revTPSS run on bismuth selenoiodide (Pnma) finished: cell volume = 397.6 Å³, number of formula units Z = 4
PBEsol run on ZrPtIn2 (P4/mmm) finished: cell volume = 77.36 Å³, number of atoms in the cell = 4
r2SCAN run on MgVO3 (Pnma) finished: cell volume = 227.4 Å³, number of formula units Z = 4
PBEsol run on VWO4 (I41md) finished: cell volume (Z = 4) = 248.6 Å³
PBEsol run on MoCo2Al3 (P4/mmm) finished: cell volume (6 atoms) = 74.58 Å³, volume per atom = 12.43 Å³
PBE run on L21 Mn2CrAl (Fm-3m) finished: cell volume (Z = 4) = 187.7 Å³
PBE run on RuCu2Al (Fm-3m) finished: cell volume (Z = 4) = 209.5 Å³
r2SCAN run on rock-salt NaCl (Fm-3m) finished: cell volume = 174.9 Å³, number of atoms in the cell = 8
r2SCAN run on TlAuHfTe3 (P21/m) finished: cell volume (Z = 2) = 361.4 Å³
r2SCAN+rVV10 run on Mg5Rh3 (P4/mmm) finished: cell volume (8 atoms) = 129.1 Å³
MACE-MPA-0 (machine-learned potential) run on Ca2Zn3Se5 (R3m) finished: cell volume (hexagonal axes) = 845.3 Å³, number of formula units Z = 3
TPSS run on gallium phosphide (P63/mmc) finished: cell volume = 68.45 Å³, number of formula units Z = 2
rigid-ion Morse (force field) run on MgO (R3m) finished: cell volume (hexagonal axes, Z = 12) = 290.8 Å³
r2SCAN run on ZrTaSiN (R3m) finished: cell volume (hexagonal axes, 12 atoms) = 176.0 Å³
SevenNet-0 (machine-learned potential) run on Ti6Fe4AlIn (I4/mmm) finished: cell volume = 356.5 Å³, number of atoms in the cell = 24
LDA run on AlB2-type tantalum diboride finished: cell volume = 26.49 Å³, number of atoms in the cell = 3
r2SCAN+rVV10 run on KPb6TcS24 (Pm) finished: cell volume (Z = 1) = 810.9 Å³
PBE run on kotulskite (PdTe) (P63/mmc) finished: cell volume (Z = 2) = 88.97 Å³
r2SCAN+rVV10 run on LiRhTe2 (P-3m1) finished: cell volume (4 atoms) = 85.68 Å³, volume per atom = 21.42 Å³
r2SCAN+rVV10 run on BeAl2GeAs4 (I-4) finished: cell volume = 338.7 Å³, number of atoms in the cell = 16, volume per atom = 21.17 Å³
r2SCAN run on Sr2AgRhO6 (P21/c) finished: cell volume (20 atoms) = 264.2 Å³
HSE06 run on Li2MgTiO4 (I-4m2) finished: cell volume (16 atoms) = 141.8 Å³, volume per atom = 8.861 Å³
PET-MAD-S 1.6+D3(BJ) (machine-learned potential) run on mercury thiogallate (Ama2) finished: cell volume (Z = 4) = 629.9 Å³
PBE run on BiTi2SbO6 (Cm) finished: cell volume = 281.0 Å³, number of formula units Z = 2